First-principles data

ordered Cd0.2Hg0.4Zn0.4Se [I-4m2, tetragonal]; rVV10; cell volume V (20 atoms): 554.6 Å³
Al2CuP3SeSi [Pmn2_1, orthorhombic]; r2SCAN meta-GGA; cell volume V (16 atoms): 316.5 Å³
Cu2NiS3 [Cc, monoclinic]; r2SCAN meta-GGA; cell volume V (24 atoms): 406.6 Å³
Mo2OS3 [Cm, monoclinic]; r2SCAN meta-GGA; cell volume V (Z = 4): 429.1 Å³
SnP2O6F2 [P-3]; r²SCAN+D3(BJ); cell volume V: 144.6 Å³; number of formula units Z: 1; volume per atom: 13.14 Å³
NaHgSBr [Pmma]; DFT (PBE); cell volume V (Z = 4): 459.2 Å³
As2Ba4Pd [R-3m, rhombohedral]; r²SCAN+rVV10; cell volume V (hexagonal axes, 21 atoms): 727.2 Å³
C26H10N4Te4 [P-1]; r²SCAN+D3(BJ); cell volume V (44 atoms): 595.4 Å³
AgNaSnTe2 [P4/nmm, tetragonal]; r²SCAN+rVV10; cell volume V (10 atoms): 279.6 Å³
CaCd2Mg2 [I4/mmm, tetragonal]; TM; cell volume V (10 atoms): 248.9 Å³
AlCaCu [I4/mmm, tetragonal]; MACE-MPA-0 (machine-learned potential); cell volume V (Z = 4): 263.4 Å³
MgO3Zn2 [P6_3mc, hexagonal]; SevenNet-l3i5 (machine-learned potential); cell volume V (12 atoms): 148.2 Å³; volume per atom: 12.35 Å³